We ran r2SCAN+rVV10 on PtBa4Se3 [#221] and found that its magnetic moment per formula unit is 0.00 μB.
When Mg2CuLiNa2Te4 [#12] is calculated with r2SCAN+rVV10, the magnetic moment per formula unit is 0.00 μB.
We ran r2SCAN+rVV10 on Ta2AsSe2 [#160] and found that its magnetic moment per formula unit is 0.00 μB.
When Zr2LiTe3 [#160] is calculated with hybrid DFT (HSE06), the magnetic moment per formula unit is 0.14 μB.
We ran r2SCAN+rVV10 on OsThCl [#129] and found that its magnetic moment per formula unit is 0.00 μB.
When Al4Pt4PdRh2Y [#139] is calculated with DFT (r2SCAN), the magnetic moment per formula unit is 0.00 μB.
We ran DFT (r2SCAN) on RhLiGeO4 [#74] and found that its magnetic moment per formula unit is 0.00 μB.
When Co3AuAl4 [P3m1] is calculated with rVV10 (remark: another spin order may be lower), the magnetic moment per formula unit is 3.28 μB.
When MoLa2MgO6 [#148] is calculated with LAK (remark: another spin order may be lower), the magnetic moment per formula unit is 2.0 μB.
We ran DFT (r2SCAN) on Al4BaO7 [#31] and found that its magnetic moment per formula unit is 0.00 μB.
We ran DFT (PBEsol) on Fe2NbSr3S9 [#164] (remark: another spin order may be lower) and found that its magnetic moment per formula unit is 6.47 μB.
When NiFeF6 [P-1] is calculated with r2SCAN+U (remark: the magnetic order is undecided), the magnetic moment per formula unit is 1.00 μB.
We ran r2SCAN+D3(BJ) on VNbS4 [#12] (remark: another spin order may be lower) and found that its magnetic moment per formula unit is 1.86 μB.
We ran PBEsol+SOC on Rh2Pu [#227] and found that its magnetic moment per formula unit is 4.31 μB.
We ran DFT (r2SCAN) on Ir2Ru [#194] and found that its magnetic moment per formula unit is 0.00 μB.
We ran hybrid DFT (HSE06) on chromium trihydride (CrH3) [#221] (remark: another spin order may be lower) and found that its magnetic moment per formula unit is 2.80 μB.
We ran DFT (PBEsol) on Mn3LiKO6 [#5] (remark: another spin order may be lower) and found that its magnetic moment per formula unit is 5.00 μB.
When In2EuP2 [#194] is calculated with r2SCAN+rVV10, the magnetic moment per formula unit is 7.0 μB.
We ran DFT (PBE) on Ag3NaO2 [#72] and found that its magnetic moment per formula unit is 0.00 μB.
When MoCoBa2O6 [#225] is calculated with DFT (r2SCAN), the magnetic moment per formula unit is 0.00 μB.
When TcHg7Mg7LiSe8S8 [#6] is calculated with r2SCANh, the magnetic moment per formula unit is 0.00 μB.
We ran HSE06+D3 on mercuric bromide (HgBr2) [#36] and found that its magnetic moment per formula unit is 0.00 μB.
When Ti2Nb7S14 [Cmcm] is calculated with DFT (r2SCAN) (remark: the magnetic order is undecided), the magnetic moment per formula unit is 1.51 μB.
We ran DFT (r2SCAN) on lithium diselenide (Li2Se2) [#2] and found that its magnetic moment per formula unit is 0.00 μB.
When LuDyO4 [Cm] is calculated with PBEsol+SOC (remark: another spin order may be lower), the magnetic moment per formula unit is 4.91 μB.
When Cu3SiS4 [#31] is calculated with hybrid DFT (HSE06), the magnetic moment per formula unit is 0.99 μB.
When CoLuSi [#62] is calculated with DFT (PBE), the magnetic moment per formula unit is 0.00 μB.
When trirutile WNbLiO6 is calculated with DFT (r2SCAN), the magnetic moment per formula unit is 0.00 μB.
We ran hybrid DFT (HSE06) on AgCu2Ni9 [#12] (remark: another spin order may be lower) and found that its magnetic moment per formula unit is 8.02 μB.
We ran DFT (r2SCAN) on Ba18Y11IrMo6O54 [P-1] and found that its magnetic moment per formula unit is 0.00 μB.
We ran r2SCAN+U on RuMnLiBr6 [#149] (remark: the magnetic order is undecided) and found that its magnetic moment per formula unit is 0.00 μB.
When chalcopyrite lithium aluminum telluride is calculated with hybrid DFT (HSE06), the magnetic moment per formula unit is 0.00 μB.